crystal  space group  functional  net magnetization [μB per atom]
trigonal V₂Tc₂CoSi  P3̄m1  r2SCAN  0.2